Computed values

Crystal; Symmetry; Functional; Result
Ag3AuCd4Sb4; P-43m; PBE; "unit-cell volume (12 atoms) 298.7 Å³; volume per atom 24.89 Å³"
AlSiP; Cm; r2SCAN; "unit-cell volume 246.4 Å³; number of atoms in the cell 12"